Computed values

Crystal; Symmetry; Method; net magnetic moment μ [μB per atom]
Co2Al3V5O20; No. 63; r2SCANh; 0.00